Computed values

| Formula | Space group | System | Method | Remark | Result |
|---|---|---|---|---|---|
| rhombohedral ordered Ga$_{0.2}$Al$_{0.8}$P$_{0.2}$As$_{0.8}$ | R3m | under +2.25% shear between [1$\bar{1}$00] and [11$\bar{2}$0] | r2SCAN | - | average distance from each atom to its closest neighbor 2.421 Å; shortest center-to-vertex distance in the Al coordination polyhedron 2.375 Å; distance from Al to its farthest first-shell neighbor 2.458 Å |
| CuIn$_{0.35}$Al$_{0.65}$Te$_2$ | I$\bar{4}$2d | configurationally random alloy | HSE06 | - | calculated band-gap energy (incl. SOC) 1.57 eV; calculated band gap bowing parameter 0.46 eV |
| FrV(SO4)2 | P-3 | - | r2SCAN+U | - | m$_e$* (DOS) 3.8 m₀; N$_C$ (300 K) 1.9e+20 cm^-3; splitting between the lowest CB and the next like-spin CB 2.04 eV; energy offset to the CBM of the other spin channel 1.29 eV; effective mass (holes) 5.6 m₀; density of states effective mass of holes 8.0 m₀ |
| NiAlSb | F-43m | - | HSE06 | without LO-TO splitting | ω$_{max}$(Γ) 242 1/cm |
| BKP$_2$Rb$_2$ | C2/c | - | r2SCAN+rVV10 | - | absolute value of the nuclear quadrupole coupling constant of potassium 1.80 MHz; position of the highest-frequency peak in the potassium NQR spectrum 0.998 MHz; main component V$_{zz}$ of the EFG tensor at B -2.93 ×10²¹ V/m²; (V$_{xx}$ − V$_{yy}$)/V$_{zz}$ at the B site 0.01; absolute value of the nuclear quadrupole coupling constant of boron 2.87 MHz; position of the highest-frequency peak in the boron NQR spectrum 1.44 MHz |
| nickel fluorosilicate | R-3 | - | r2SCAN+U and HSE06 | - | static dielectric constant ε$_0$ 4.6 |
| monoclinic Sn$_4$La$_5$ | C2/m | - | r2SCAN | - | plasma frequency ω$_p$ 1.93 eV; RMS Fermi velocity 2.88 ×10⁵ m/s; figure of merit ρ$_{0λ}$ 41.0 ×10⁻¹⁶ Ω m²; ħω_p,min 1.34 eV; maximum plasma frequency 2.35 eV; resistivity × MFP along the best axis 27.8 ×10⁻¹⁶ Ω m² |
| film of titanium diantimonide (110) on titanium nitride (100) | - | - | r2SCAN+rVV10 | - | work of separation per unit area 1.16 J m⁻²; d$_{min}$ (film–substrate) 2.93 Å; junction contact potential 2.17 eV |
| wurtzite AlN | P63mc | Be on Al's site next to S on N's site | HSE06 | at or just beyond a band edge in HSE06 | trap level E$_t$ − E$_v$ (0/−) 5.77 eV; trap depth E$_c$ − E$_t$ (0/−) -0.17 eV |
| rhombohedral Cs$_3$RbPb$_5$PoC$_4$O$_{12}$F$_4$ | R3m | - | HSE06 | - | calculated E$_{gap}$ 2.47 eV |
| rhombohedral SrPaB$_2$O$_6$ | R$\bar{3}$ | - | r2SCAN | - | calculated E$_g$^dir 1.10 eV; calculated band-gap energy (incl. SOC) 1.01 eV |
| orthorhombic CaUP$_2$O$_8$ | Pnma | - | r2SCAN+U | - | bulk modulus K 127 GPa |
| monoclinic LaRbI$_4$ | C2/c | - | r2SCAN+rVV10 | - | normalized first moment of the occupied I 5p projected density of states about the VBM -1.01 eV |
| hexagonal Co$_3$PtGe$_2$ | P$\bar{6}$m2 | - | PET-OMat-S (machine-learned potential) | - | mean atomic volume 12.9 Å3/atom |
| tetragonal Mg$_9$N$_2$Te$_6$ | I4$_1$/amd | - | the learned potential PET-MAD, at its own relaxed structure and not DFT's | - | mean atomic volume of the MLFF-optimized structure 26.69 Å3/atom; ML-potential energy of formation for structures optimised with the same potential -0.892 eV per atom; machine-learned force field energy above the hull of competing phases at MLFF-optimised geometries 145 meV/atom |
| monoclinic HfCu$_2$Te$_2$Se | C2/m | N-for-Te substitution (N$_{\mathrm{Te}}$), Wyckoff site 4i, x = 0.42, y = 0, z = 0.63 | HSE06 | - | trap level E$_t$ − E$_v$ (0/−) 0.02 eV; trap depth E$_c$ − E$_t$ (0/−) 0.86 eV |
| CsN2H5S2O6 | P212121 | - | r2SCAN+rVV10 | - | E$_{exf}$ (unrelaxed layer) 55.1 meV/Å^2; interlayer d-spacing of the bulk 12.18 Å; closest atomic contact between neighboring layers 1.77 Å |
| monoclinic ReSrO$_4$Cl | C2/m | - | r2SCAN shifted to the HSE06 gap | - | refractive index n$_b$ at 589 nm 1.80; 589 nm refractive index for polarization 7° off the c-axis 1.85; refractive index n for 589 nm light polarised nearly normal to the b–c plane 1.86 |
| rhombohedral PaPbBr$_6$ | R$\bar{3}$ | - | r2SCAN+rVV10 | - | E$_{form}$ -1.43 eV per atom |
| rhombohedral BiRb$_2$CsF$_6$ | R3 | biaxially strained by +1% in the (0001) plane | PBEsol | without LO-TO splitting | ω$_{max}$(Γ) 413 1/cm |
| In7GaP8 | F-43m | Mn on Ga's site | r2SCAN+rVV10 with HSE06 band edges | - | trap level E$_t$ − E$_v$ (0/−) 0.18 eV; trap depth E$_c$ − E$_t$ (0/−) 1.22 eV |
| orthorhombic ordered YZrIr$_2$Al$_{0.5}$Ga$_{0.5}$ | C222 | - | mBEEF | - | near-Fermi-level density of states (DOS, window half-width ≈ 0.4 eV) 0.673 states/eV per atom |
| tetragonal In$_4$CuIr | I4/mcm | - | r2SCAN | - | calculated E$_{gap}$ 0.00 eV |
| tetragonal Pd$_2$Ti | I4/mmm | Cd-for-Ti substitution (Cd$_{\mathrm{Ti}}$), 11.1% Cd doping | PBEsol | - | near-Fermi-level density of states (DOS, window half-width ≈ 0.4 eV) 0.629 states/eV per atom |